UCuGa (space group #194) by r²SCAN -> ρ × λ (worst axis) 29.2 ×10⁻¹⁶ Ω m²
MgPt2Zn (space group #139) by r²SCAN -> ρ × λ (worst axis) 13.2 ×10⁻¹⁶ Ω m²